Simulation summary

With r2SCAN+rVV10, we obtain for C₈H₈Br₂CoN₂S₂ in C2/c, No. 15 a nearest-neighbour bond length d(Co–Br) of 2.38 angstrom.
Calculations on Ba1 La2 S5 Zn1 in I4/mcm, No. 140 with r2SCAN shifted to the HSE06 gap yield a static index of refraction (electronic only) of 2.48, an ion-clamped dielectric constant of 6.13, a n(589 nm) of 2.62, a long-wavelength birefringence of 0.029, an optical anisotropy Δn (589 nm) of 0.042 and a photon energy hν at the 1 per micron onset of direct absorption of 3.15 eV.